Calculated properties

Q: What does r²SCAN give for cubic LaN2 in Fm-3m, cubic?
A: The volume of the conventional unit cell is 198.9 Å³ and the number of formula units Z is 4.

Task: estimate the HSE06+D3 result for monoclinic K3BP2 in C2/c, monoclinic.
Answer: volume of the conventional unit cell 648.7 Å³ and number of atoms in the cell 24

Task: estimate the rev-vdW-DF2 result for triclinic Pt2S3Te in P-1, triclinic.
Answer: volume of the conventional unit cell 244.5 Å³ and number of formula units Z 2

Q: What does PBEsol give for AgCuBr6 in R-3?
A: The volume of the conventional unit cell (hexagonal axes) is 618.5 Å³, the number of atoms in the cell is 24 and the volume per atom is 25.77 Å³.

Q: What does rigid-ion Morse (force field) give for rhombohedral Zn2SnSiO6 in R3, rhombohedral?
A: The volume of the conventional unit cell (hexagonal axes) is 295.9 Å³ and the number of formula units Z is 3.

Task: estimate the r2SCAN+rVV10 result for monoclinic IrSbSe4 in C2/m, monoclinic.
Answer: volume of the conventional unit cell (Z = 2) 286.4 Å³

Task: estimate the r2SCAN+D3(BJ) result for cubic Kr in Im-3m, cubic (remark: doubtful: two programs disagree under rVV10).
Answer: volume of the conventional unit cell 94.98 Å³, number of atoms in the cell 2 and volume per atom 47.49 Å³

Task: estimate the r2SCAN+SOC result for monoclinic Ag3Sc2InSe6 in C2/m, monoclinic.
Answer: volume of the conventional unit cell 646.2 Å³, number of atoms in the cell 24 and volume per atom 26.93 Å³

Q: What does HSE06 give for monoclinic LuNbSe4 in P2/c, monoclinic?
A: The volume of the conventional unit cell (Z = 2) is 292.4 Å³ and the volume per atom is 24.37 Å³.

Q: What does LC-ωPBE give for NaTe in C2/m?
A: The volume of the conventional unit cell (8 atoms) is 238.2 Å³.

Q: What does PBEsol give for rhombohedral ZnBi2SiO6 in R3, rhombohedral?
A: The volume of the conventional unit cell (hexagonal axes, Z = 3) is 342.9 Å³.

Task: estimate the r2SCAN+D4 result for cubic GeCF8 in F-43m, cubic.
Answer: volume of the conventional unit cell 1245 Å³ and number of atoms in the cell 80

Task: estimate the PET-OMAD-S (machine-learned potential) result for monoclinic Ba2Au2Zn in C2/m, monoclinic.
Answer: volume of the conventional unit cell 583.6 Å³, number of atoms in the cell 20 and volume per atom 29.18 Å³

Q: What does r²SCAN give for orthorhombic Zr8MnGa2 in Immm, orthorhombic?
A: The volume of the conventional unit cell (Z = 2) is 449.9 Å³.

Task: estimate the PBEsol result for monoclinic Mg4ZnO5 in C2/m, monoclinic.
Answer: volume of the conventional unit cell 188.5 Å³ and number of formula units Z 2

Q: What does r²SCAN give for WAl2 in P6422?
A: The volume of the conventional unit cell (Z = 3) is 136.7 Å³.

Task: estimate the SevenNet-l3i5 (machine-learned potential) result for Hf2Ta3WC6 in P-3m1.
Answer: volume of the conventional unit cell 138.7 Å³, number of formula units Z 1 and volume per atom 11.56 Å³

Q: What does r²SCAN give for monoclinic Ca2(C2O4)(O2) in C2/m, monoclinic?
A: The volume of the conventional unit cell (20 atoms) is 242.8 Å³.

Q: What does r2SCAN+rVV10 give for rhombohedral Rb6(As2O7)(ClO4)2 in R-3m, rhombohedral?
A: The volume of the conventional unit cell (hexagonal axes, 75 atoms) is 1432 Å³ and the volume per atom is 19.10 Å³.

Q: What does PBEsol give for monoclinic MgZnO2 in C2/c, monoclinic?
A: The volume of the conventional unit cell is 169.7 Å³ and the number of formula units Z is 4.

Task: estimate the r²SCAN result for tetragonal TlAuS in P42/nmc, tetragonal.
Answer: volume of the conventional unit cell 659.3 Å³, number of formula units Z 8 and volume per atom 27.47 Å³

Task: estimate the LDA result for Fe2SSe in P-6m2.
Answer: volume of the conventional unit cell 49.47 Å³ and number of atoms in the cell 4

Task: estimate the PBEsol result for orthorhombic Cs2Ag2TiS4 in C222, orthorhombic.
Answer: volume of the conventional unit cell (Z = 2) 481.2 Å³

Q: What does r2SCAN+rVV10 give for C9H9BN6O3 in P63/m?
A: The volume of the conventional unit cell (Z = 2) is 533.7 Å³ and the volume per atom is 9.530 Å³.